Calculated properties

Q: What does PBEsol give for NiIr2La2 (Immm)?
A: The unit cell volume (Z = 2) is 203.5 Å³.

Q: What does PBEsol give for Al2GaInAu4S8 (Amm2)?
A: The unit cell volume (32 atoms) is 680.6 Å³.

Q: What does r2SCAN give for TiNi4 (R-3m)?
A: The unit cell volume (hexagonal axes) is 172.7 Å³ and the number of atoms in the cell is 15.

Task: estimate the vdW-DF2 result for full-Heusler AlIr2Mn.
Answer: unit cell volume (Z = 4) 237.1 Å³ and volume per atom 14.82 Å³

Task: estimate the r2SCAN result for double perovskite MoFeBa2O6.
Answer: unit cell volume 524.6 Å³ and number of atoms in the cell 40

Q: What does PET-MAD-S 1.6+D3(BJ) (machine-learned potential) give for MgZrTeO6 (P312)?
A: The unit cell volume is 107.3 Å³ and the number of atoms in the cell is 9.

Q: What does LDA give for SnHfGe2O8 (Cmm2)?
A: The unit cell volume is 254.0 Å³ and the number of formula units Z is 2.

Task: estimate the r2SCAN result for Ca2Au2O3 (Cmcm).
Answer: unit cell volume 454.7 Å³ and number of formula units Z 4

Q: What does PBEsol give for InAgCu2 (P4/mmm)?
A: The unit cell volume (Z = 1) is 60.07 Å³ and the volume per atom is 15.02 Å³.

Task: estimate the vdW-DF3-opt2 result for Ni5Pr (P6/mmm).
Answer: unit cell volume 83.40 Å³ and number of formula units Z 1

Task: estimate the PBEsol result for RuOs3Ta4 (C2).
Answer: unit cell volume 252.6 Å³, number of atoms in the cell 16 and volume per atom 15.79 Å³

Task: estimate the LDA result for TaCrIrNi (Pmmm).
Answer: unit cell volume (4 atoms) 51.61 Å³

Q: What does LDA give for InIrSr (Pnma)?
A: The unit cell volume is 270.3 Å³, the number of atoms in the cell is 12 and the volume per atom is 22.53 Å³.

Task: estimate the r2SCAN result for SnHfBa2O6 (Fm-3m).
Answer: unit cell volume 572.8 Å³, number of atoms in the cell 40 and volume per atom 14.32 Å³

Q: What does rev-vdW-DF2 give for Mo3Ti2Se7Te3 (P3m1)?
A: The unit cell volume (Z = 1) is 332.6 Å³ and the volume per atom is 22.17 Å³.

Q: What does r2SCAN+SOC give for CuRuP (F-43m)?
A: The unit cell volume (12 atoms) is 160.8 Å³.

Task: estimate the optB88-vdW result for Pb3GeSn2 (P3m1).
Answer: unit cell volume (Z = 1) 230.2 Å³

Task: estimate the r2SCAN result for SnAg3F7 (Cm).
Answer: unit cell volume (22 atoms) 314.2 Å³ and volume per atom 14.28 Å³

Q: What does r2SCAN give for Ca2Y3Ge3 (P63/mcm)?
A: The unit cell volume is 413.8 Å³ and the number of atoms in the cell is 16.

Q: What does LDA give for CdLi2SiSe2Te2 (Fmm2)?
A: The unit cell volume (32 atoms) is 809.1 Å³ and the volume per atom is 25.28 Å³.

Q: What does r2SCAN give for FeRh4ZnSn2 (P4/mmm) (remark: not the ground state)?
A: The unit cell volume (Z = 1) is 119.7 Å³ and the volume per atom is 14.97 Å³.

Q: What does r2SCAN give for LiSc2Re3 (P63/mmc)?
A: The unit cell volume (12 atoms) is 201.1 Å³.

Task: estimate the PBEsol result for InLu3C (Pm-3m).
Answer: unit cell volume 104.7 Å³ and number of formula units Z 1

Task: estimate the PBE+D3 result for alpha-SbO2.
Answer: unit cell volume (24 atoms) 316.6 Å³

Q: What does PBEsol give for Y3Ni4Ge4 (Immm)?
A: The unit cell volume is 357.7 Å³ and the number of formula units Z is 2.

Q: What does PET-MAD-S 1.6 (machine-learned potential) give for ordered Cd0.5Hg0.5Te (R3m)?
A: The unit cell volume (hexagonal axes) is 848.7 Å³, the number of atoms in the cell is 24 and the volume per atom is 35.36 Å³.

Task: estimate the LDA result for Al2NP (P-6m2).
Answer: unit cell volume (Z = 1) 76.55 Å³

Q: What does r2SCAN give for In2MgBa8 (C2/m)?
A: The unit cell volume is 1071 Å³, the number of atoms in the cell is 22 and the volume per atom is 48.66 Å³.

Q: What does r2SCAN+rVV10 give for TaCaKS4 (P2_1/m)?
A: The unit cell volume is 375.5 Å³, the number of atoms in the cell is 14 and the volume per atom is 26.82 Å³.

Task: estimate the r2SCAN+rVV10 result for BiZnAg (C2/m).
Answer: unit cell volume 266.5 Å³ and number of atoms in the cell 12

Q: What does MS-PBEl give for Al2CuO4 (P-42m)?
A: The unit cell volume (Z = 1) is 83.65 Å³ and the volume per atom is 11.95 Å³.

Q: What does r2SCAN give for Ni4Co4Mn4GeSi3 (P4mm)?
A: The unit cell volume (16 atoms) is 181.8 Å³.